{"compound": "PdCuAu₅", "space_group": "No. 65", "method": "DFT (r2SCAN)", "unscreened intraband plasma energy [eV]": 6.71, "lowest principal unscreened plasma frequency [eV]": 6.26, "negative of the ratio of the real to the imaginary part of the permittivity at 633 nm": 0.65, "solar absorptance at zero transmittance [%]": 30, "visible transmittance T_vis at a film thickness of 10 nm [%]": 34, "width of the hyperbolic frequency range [eV]": 0.00}
{"compound": "Hf₃Ti₂Ga₃", "space_group": "No. 193", "method": "DFT (r2SCAN)", "magnetic polarization J [T]": 0.13, "spin polarization at E_F [%]": -32}
{"compound": "C₈H₁₈Cl₃FeN₂O₆", "space_group": "No. 5", "method": "r2SCAN+U+rVV10", "N 2p electron count per atom (filled states)": 3.3, "occupied N 2p band centre relative to the VBM [eV]": -7.13, "H 1s electron count per atom (filled states)": 0.6, "occupied H 1s band centre relative to the VBM [eV]": -5.76, "Fe 3d electron count per atom (filled states)": 5.7, "occupied Fe 3d band centre relative to the VBM [eV]": -5.80}
{"compound": "SrAg₂GeSe₄", "space_group": "No. 23", "method": "r2SCAN+SOC", "remark": "The undoped crystal's own electrons and holes change the coefficient by 10 μV/K or more up to 10¹⁹ per cm³ at 600 K and up to 10¹⁹ at 900 K, and the second set's often at heavier doping and lower temperature too. Those values hang on the gap, and on giving electrons and holes the same relaxation time. r2SCAN usually makes a gap too narrow. HSE06 gives these bands a gap of 0.73 eV", "Seebeck coefficient S (undoped, DOS scattering, 300 K) [μV/K]": 154, "Seebeck coefficient S (undoped, DOS scattering, 600 K) [μV/K]": 95, "Seebeck coefficient S (undoped, DOS scattering, 900 K) [μV/K]": 86}
{"compound": "Ti₂MoPd (110)", "space_group": "No. 225", "system": "11.0-Å-thick slab", "method": "HSE12s", "remark": "doubtful: it includes the strain energy of another functional's geometry", "specific surface energy [J/m²]": 2.46}
{"compound": "Rb₃Ce₂PaS₆", "space_group": "No. 12", "method": "r2SCAN+rVV10", "N(E_F) with SOC [per eV per atom]": 0.67}
{"compound": "titanium diselenide", "space_group": "No. 166", "method": "r2SCAN+rVV10", "remark": "In frozen waves, with the same functional and other k-points, the mode nearest to the one at 123 cm⁻¹ lies at 134, so that frequency is doubtful", "percent change in lattice parameter a per 1% change in volume": 0.15, "% change in c per 1% change in cell volume": 0.70}
{"compound": "wurtzite beryllium telluride", "system": "Ga-for-Be substitution (Ga_Be)", "method": "r2SCAN with HSE06 band edges", "(+1/0) donor level above the valence band [eV]": 1.94, "(+1/0) donor level below the conduction band [eV]": 0.98, "(0/-1) acceptor level above the valence band [eV]": 1.94, "(0/-1) acceptor level below the conduction band [eV]": 0.98}
{"compound": "ZnAl₄As₄Se", "space_group": "No. 160", "method": "DFT (r2SCAN)", "mean on-site force constant Φ_ii of Zn [N/m]": 94, "mean on-site force constant Φ_ii of Al [N/m]": 162, "mean on-site force constant Φ_ii of As [N/m]": 178, "mean on-site force constant Φ_ii of Se [N/m]": 135}
{"compound": "CaGaAs", "space_group": "No. 62", "method": "DFT (r2SCAN)", "remark": "has imaginary modes; may be too low, without LO-TO splitting", "ω_max [cm⁻¹]": 245}
{"compound": "K₂NpO₂Cl₄", "space_group": "No. 12", "method": "r2SCAN+rVV10 shifted to the HSE06 gap", "index of refraction at 589 nm for light polarized 33° from the c-axis": 1.74, "RI at 589 nm (vibration direction 24° from a)": 1.76, "index of refraction for b-polarized light (589 nm)": 1.80}
{"compound": "Ca₃Zn₂Ga₉", "space_group": "No. 71", "method": "DFT (r2SCAN)", "Zn 3d electron count per atom (filled states)": 10, "occupied Zn 3d band center relative to the Fermi level [eV]": -7.88, "Ga 4s electron count per atom (filled states)": 1.2, "occupied Ga 4s band center relative to the Fermi level [eV]": -6.64, "Ga 4p electron count per atom (filled states)": 2.5, "occupied Ga 4p band center relative to the Fermi level [eV]": -3.46}
{"compound": "BaSr2CaO4", "space_group": "P4/mmm", "method": "hybrid DFT (HSE06)", "remark": "doubtful: it includes the strain energy of another functional's geometry", "excess enthalpy over a mechanical mixture of Pm-3m BaSr₃O₄ and Pm-3m BaCa₃O₄ [meV per atom]": 15.08}
{"compound": "TiMoVO6", "space_group": "P-31c", "system": "on the lattice of TiMoTaO6", "method": "hybrid DFT (HSE06)", "theoretical band gap [eV]": 0.00}
{"compound": "VCl3", "space_group": "P-1", "system": "at 600 K", "method": "r2SCAN+U+rVV10", "lattice thermal conductivity along the a axis [W/mK]": 2.9, "κ_L along b [W/mK]": 2.7, "phonon thermal conductivity parallel to c [W/mK]": 1.1}
{"compound": "non-crystalline Si₀.₉₅Zr₀.₀₅ON₀.₆₆₇", "method": "r2SCAN+rVV10", "remark": "a learned potential made the glass; the cells have voids", "average BEC of N [e]": -2.17, "average BEC of O [e]": -1.82, "average BEC of Si [e]": 3.24, "average BEC of Zr [e]": 4.16}